r2SCAN+rVV10 run on AgInS2 (Pna21) finished: unit-cell volume (Z = 4) = 388.3 Å³, volume per atom = 24.27 Å³
r2SCAN+rVV10 run on Nd3Cu4Sn4 (Immm) finished: unit-cell volume (22 atoms) = 474.1 Å³, volume per atom = 21.55 Å³
PET-OMat-S (machine-learned potential) run on fluorite-type LaH2 (Fm-3m) finished: unit-cell volume = 180.6 Å³, number of formula units Z = 4
CHGNet 0.3.0 (machine-learned potential) run on diamond cubic Si (Fd-3m) finished: unit-cell volume = 162.8 Å³, number of atoms in the cell = 8
r²SCAN run on TaGaSr2O6 (I4/m) finished: unit-cell volume = 245.6 Å³, number of atoms in the cell = 20
rSCAN run on AlInCu2O4 (P-3m1) finished: unit-cell volume = 93.91 Å³, number of formula units Z = 1
sX-LDA run on InSbS2Se (P21/m) finished: unit-cell volume = 258.4 Å³, number of atoms in the cell = 10
LDA run on ScInO3 (R32) finished: unit-cell volume (hexagonal axes, Z = 6) = 357.4 Å³
MACE-MPA-0 (machine-learned potential) run on Sn2Ag3Co3 (R3m) finished: unit-cell volume (hexagonal axes) = 421.2 Å³, number of formula units Z = 3, volume per atom = 17.55 Å³
r²SCAN run on Nb9Ir2N8 (R3m) finished: unit-cell volume (hexagonal axes, Z = 3) = 661.8 Å³
r2SCAN+U run on RhNiCaO4 (C2/c) finished: unit-cell volume (28 atoms) = 321.7 Å³
r2SCAN+D3(BJ) run on SnNbS4 (C2/m) finished: unit-cell volume = 260.8 Å³, number of formula units Z = 2, volume per atom = 21.73 Å³